ZrMoSi (Pmmn, no. 59)
functional: r2SCAN meta-GGA
interband ε2 (3 eV): 20
interband ε2 (5 eV): 8.6

Sc3Hf2Zr (P2_1/m, no. 11)
functional: r2SCAN meta-GGA
interband ε2 (0.5 eV): 40
interband ε2 (0.75 eV): 36
interband ε2 (1 eV): 30
interband ε2 (1.25 eV): 27
interband ε2 (1.5 eV): 21
interband ε2 (2 eV): 22

Sr2LaPd4Ge4 (Immm, no. 71)
functional: r2SCAN meta-GGA
interband ε2 (3 eV): 7.6
interband ε2 (5 eV): 6.9

Sc2PdAl3 (R-3m)
functional: r2SCAN meta-GGA
interband ε2 (0.5 eV): 67
interband ε2 (0.75 eV): 43
interband ε2 (1 eV): 32
interband ε2 (1.25 eV): 21
interband ε2 (1.5 eV): 26
interband ε2 (2 eV): 14

La4PtAgAu2 (R-3m)
functional: r2SCAN meta-GGA
interband ε2 (0.5 eV): 48
interband ε2 (0.75 eV): 33
interband ε2 (1 eV): 27
interband ε2 (1.25 eV): 18
interband ε2 (1.5 eV): 15
interband ε2 (2 eV): 15

Mg2Rh3P (R-3m, no. 166)
functional: r2SCAN meta-GGA
interband ε2 (3 eV): 11
interband ε2 (5 eV): 5.4

NaPd6Si4 (P-6m2)
functional: r2SCAN meta-GGA
interband ε2 (3 eV): 13
interband ε2 (5 eV): 5.9

Nd2Re3B6 (C2/c, no. 15)
functional: r2SCAN meta-GGA
interband ε2 (0.5 eV): 38
interband ε2 (0.75 eV): 30
interband ε2 (1 eV): 23
interband ε2 (1.25 eV): 20
interband ε2 (1.5 eV): 21
interband ε2 (2 eV): 21

CaLaAg3 (Cmcm)
functional: r2SCAN meta-GGA
interband ε2 (3 eV): 4.3
interband ε2 (5 eV): 4.7

BaLaIn6 (Pmm2, no. 25)
functional: r2SCAN meta-GGA
interband ε2 (0.5 eV): 95
interband ε2 (0.75 eV): 50
interband ε2 (1 eV): 44
interband ε2 (1.25 eV): 38
interband ε2 (1.5 eV): 30
interband ε2 (2 eV): 23

Ca6Bi2ON (Fm-3m)
functional: r2SCAN meta-GGA
interband ε2 (3 eV): 8.5
interband ε2 (5 eV): 7.9

ScNi9Sb2 (P4/mmm)
functional: r2SCAN meta-GGA
interband ε2 (0.5 eV): 55
interband ε2 (0.75 eV): 66
interband ε2 (1 eV): 49
interband ε2 (1.25 eV): 48
interband ε2 (1.5 eV): 41
interband ε2 (2 eV): 23

Nb4CoSi (P4/mcc)
functional: r2SCAN meta-GGA
interband ε2 (0.5 eV): 78
interband ε2 (0.75 eV): 55
interband ε2 (1 eV): 50
interband ε2 (1.25 eV): 38
interband ε2 (1.5 eV): 34
interband ε2 (2 eV): 32

ScGe (I4_1/amd, no. 141)
functional: r2SCAN meta-GGA
interband ε2 (3 eV): 13
interband ε2 (5 eV): 11

Y4Ni3Ge8 (Pmm2)
functional: r2SCAN meta-GGA
interband ε2 (0.5 eV): 58
interband ε2 (0.75 eV): 30
interband ε2 (1 eV): 20
interband ε2 (1.25 eV): 17
interband ε2 (1.5 eV): 19
interband ε2 (2 eV): 19

NiAu2Zn (P4mm, no. 99)
functional: r2SCAN meta-GGA
interband ε2 (0.5 eV): 90
interband ε2 (0.75 eV): 33
interband ε2 (1 eV): 23
interband ε2 (1.25 eV): 18
interband ε2 (1.5 eV): 15
interband ε2 (2 eV): 14